Crystal	Space group	Theory	Result
orthorhombic AgCa2SbS4	Fmm2	HSE06	electronic permittivity 7.42; refractive index 2.72; birefringence 0.254; reflectance below the gap 0.214; electronic polarisability 29.8 Å³ per formula unit
gamma-CuMoO4	P-1	r²SCAN and HSE06	electronic permittivity 4.41; ionic permittivity 7.13; refractive index 2.10; birefringence 0.315; reflectance below the gap 0.126; electronic polarisability 9.71 Å³ per formula unit